Computed values

Task: estimate the r²SCAN result for rhombohedral CrErO6Sr3 in R-3c, rhombohedral.
Answer: unit cell volume (hexagonal axes) 922.7 Å³, number of formula units Z 6 and volume per atom 13.98 Å³

Task: estimate the PBE+U result for rhombohedral Co17GdSm in R3m, rhombohedral.
Answer: cell volume (hexagonal axes) 728.5 Å³ and number of atoms in the cell 57

Task: estimate the PBEsol+D3(BJ)-ATM result for orthorhombic CIN in Pmmn, orthorhombic.
Answer: unit-cell volume 146.3 Å³ and number of formula units Z 2

Q: What does LDA give for Ag2CuAl4 in R3m?
A: The volume of the unit cell (hexagonal axes, 21 atoms) is 315.8 Å³.

Task: estimate the r2SCAN+rVV10 result for orthorhombic Rh2Te2V in Pbam, orthorhombic.
Answer: volume of the unit cell (Z = 4) 401.0 Å³

Task: estimate the SevenNet-l3i5 (machine-learned potential) result for antiperovskite Sr3NSb in Pm-3m.
Answer: conventional cell volume (Z = 1) 142.4 Å³

Q: What does r2SCAN+D3(BJ)-ATM give for orthorhombic P3SSc4 in Cmmm, orthorhombic?
A: The unit-cell volume (16 atoms) is 292.5 Å³.

Task: estimate the HSE result for orthorhombic Cu6InMg2Sc3 in Immm, orthorhombic.
Answer: volume of the unit cell 395.2 Å³ and number of atoms in the cell 24